DFT results

| compound | space group | functional | result |
|---|---|---|---|
| TlCaTiNbO6 | R3 | r2SCAN meta-GGA | conventional cell volume (hexagonal axes) 381.3 Å³; number of formula units Z 3 |
| zinc-blende GaN | F-43m | r2SCAN+D4 | conventional cell volume (Z = 4) 90.16 Å³ |